First-principles data

1. CH7P7O4 [Pc, No. 7]: r2SCAN+D3(BJ) cell volume V 546.7 Å³, number of atoms in the cell 38